Calculated properties

We ran r2SCAN+rVV10, against HSE06's band edges on H at an interstitial site (H_i) in B14As3P11 (R3m) and found that its deepest defect level measured from the nearest band edge is 0.41 eV, its EC − ED is 0.91 eV, its defect acceptor level above the valence band edge is 0.41 eV and its formation energy of interstitial H⁺ with the Fermi level at the valence band maximum is 2.90 eV.
We ran a hydrogen-like model (on r2SCAN+rVV10's band mass) on Ge on the Tl site (GeTl) in Mg2TlSn2As5 (C222) (remark: a hydrogen-like estimate) and found that its deepest defect level measured from the nearest band edge is 0.01 eV and its EC − ED for the Ge donor is 0.01 eV.
We ran r2SCAN+rVV10, against HSE06's band edges on N on the O site (NO) in C5H8O4 (P2_1/c) and found that its deepest defect level measured from the nearest band edge is 1.71 eV, its defect acceptor level above the valence band edge is 3.12 eV, its classical capture barrier height in the configuration coordinate diagram is 2.65 eV and its acceptor PL peak energy is 2.52 eV.